| Compound | Space group | Theory | Result |
|---|---|---|---|
| perovskite-type Mn4C | Pm-3m | PET-OMat-S (machine-learned potential) | cell volume V 53.88 Å³; number of formula units Z 1; volume per atom 10.78 Å³ |
| GeO (germanous oxide) | I4/m | r2SCAN+rVV10 | volume of the unit cell (16 atoms) 271.6 Å³ |
| WS3 (tungsten(VI) sulfide) | Pm-3m | PET-OMAD-S (machine-learned potential) | conventional cell volume 99.91 Å³; number of atoms in the cell 4; volume per atom 24.98 Å³ |
| K3P7S19 | P21 | r2SCAN+rVV10 | unit cell volume 1406 Å³; number of formula units Z 2 |
| YRhZnSi2 | I-4m2 | r2SCAN meta-GGA | cell volume 164.0 Å³; number of formula units Z 2 |
| Ga2B2N3P | P3m1 | PET-OMat-S (machine-learned potential) | volume of the conventional unit cell (8 atoms) 83.19 Å³ |
| ZnTa2O6 | R3 | DFT (PBEsol) | conventional cell volume (hexagonal axes) 326.2 Å³; number of formula units Z 3 |
| Bi2Si2O7 | C2/m | r2SCAN meta-GGA | cell volume V 305.9 Å³; number of formula units Z 2 |
| Ta3NbS8 | Immm | PET-OMAD-S (machine-learned potential) | unit cell volume (24 atoms) 468.8 Å³; volume per atom 19.53 Å³ |
| SnGe | Pmma | DFT (PBE) | cell volume V 122.1 Å³; number of formula units Z 2 |
| BaLaZn2In2 | P-3m1 | r2SCAN-L | unit-cell volume (6 atoms) 172.5 Å³; volume per atom 28.75 Å³ |
| Li3CoFe5F18 | P321 | r2SCAN+U | unit cell volume (27 atoms) 304.0 Å³; volume per atom 11.26 Å³ |
| Ni7Al2Sn2 | P-6m2 | DFT (PBE) | volume of the conventional unit cell 150.1 Å³; number of atoms in the cell 11 |
| Ba2SiTe4 | P21/m | DFT (PBEsol) | cell volume (14 atoms) 501.5 Å³; volume per atom 35.82 Å³ |
| FeTiTaO6 | Fdd2 | r2SCAN+U | cell volume 868.3 Å³; number of formula units Z 8; volume per atom 12.06 Å³ |
| La3NiZn3 | Imm2 | r2SCAN meta-GGA | unit cell volume 342.2 Å³; number of atoms in the cell 14; volume per atom 24.44 Å³ |